Computed values

- (11-20) Ga3AlN4 surface [R3m], 7.9 Å thick layer: PBEsol surface formation energy 2.1 J/m2
- (100) ZrPd2Au surface [I4/mmm], 8.1 Å thick layer: HSE06 (remark: doubtful: it includes the strain energy of another functional's geometry) surface formation energy 1.9 J/m2
- CuInSi4P4 [P1], (211) surface: r2SCAN (remark: may be polar) surface formation energy 1.1 J/m2
- (10-11) Pt2Au3 surface [R-3m], 9.8 Å thick layer: HSE06 (remark: doubtful: it includes the strain energy of another functional's geometry) surface formation energy 1.3 J/m2